cubic RuAl(100)/cubic SrS(100) by r²SCAN+rVV10 (remark: this method failed a lab check: work of separation) → separation work 1.64 J m-2
C40 TaGe2(0001)/rhombohedral PdCoO2(0001) by r²SCAN+rVV10 → separation work 5.27 J m-2, d_min (film–substrate) 2.49 Å, work function difference (TaGe2 minus PdCoO2) -0.02 eV